First-principles data

Compound & Symmetry & System & Method & Remark & Result & lab value \\
\hline
V$_{4}$Ni$_{5}$Rh$_{4}$ & I4/m & - & r²SCAN & - & average interband contribution to Im(ε) in the 800–2500 nm range 61 & - \\
Li$_{2}$TlGaTe$_{4}$ & I$\bar{4}$ & uniaxial [001] strain of +2% & HSE06 & - & computed electronic band gap 1.67 eV & - \\
Ga$_{4}$S$_{4}$TeSe & Imm2 & - & DD-r²SCANH & - & computed electronic band gap 3.57 eV & - \\
Ba(PF6)F & P-1 & interstitial Ba, in the growth that favours it most & r²SCAN with HSE06 band edges & further charges may be stable & E$_{f}$(q = +2, E$_{F}$ = E$_{VBM}$) -4.58 eV; E$_{f}$(q = 0, E$_{F}$ = E$_{VBM}$) 4.20 eV & - \\
CuInSn & P4mm & - & PET-OMAD-S (machine-learned potential) & - & Hill shear modulus 4.78 GPa; aggregate Young's modulus Y (VRH) 13.94 GPa; elastic stiffness coefficient c$_{11}$ 69.65 GPa; elastic stiffness coefficient c$_{12}$ 48.77 GPa; elastic stiffness coefficient c$_{13}$ 52.39 GPa; elastic stiffness coefficient c$_{33}$ 65.02 GPa & - \\
Nb$_{3}$AlN & Cmcm & in the Nb$_{3}$GaN lattice & HSEsol & - & density of states within about 0.2 eV of the Fermi energy 0.419 states/eV per atom & - \\
K2B4O5(OH)4 & Pbcn & - & r²SCAN & - & elastic modulus c$_{44}$ 6.4 GPa; elastic modulus c$_{55}$ 18.6 GPa; elastic modulus c$_{66}$ 22.9 GPa & - \\
CaPdIrO$_{6}$ & P$\bar{3}$1c & at a temperature of 300 K & r²SCAN & - & median phonon MFP for thermal transport 35 nm; median v$_{g}$ of heat-carrying phonons 2.6 km/s; median τ of heat-carrying phonons 13 ps & - \\
ScFe12 & I4/mmm & - & r²SCAN & - & ω$_{p}$ 3.90 eV; Fermi velocity v$_{F}$ (rms) 3.91 ×10⁵ m/s; ρ$_{0λ}$ product 16.0 ×10⁻¹⁶ Ω m²; lowest plasma frequency ω$_{p}$ 3.79 eV; largest intraband plasma frequency 4.13 eV; ρλ product along the best axis 12.9 ×10⁻¹⁶ Ω m² & - \\
BaIrNiZn(11$\bar{2}$0) slab & R3m & 4.3-Å-thick slab & r²SCAN & - & E$_{vac}$ − E$_{F}$ 3.47 eV & - \\
Ca$_{2}$CdO$_{3}$(010) slab & Fddd & - & r²SCAN & - & surface energy per unit area 0.77 J/m^2 & - \\
B20 nickel monosilicide(111) slab & - & top layer Ni, then 3 Si & r²SCAN & - & E$_{vac}$ − E$_{F}$ 4.52 eV & NiSi (Pnma): work function = 4.82 eV \\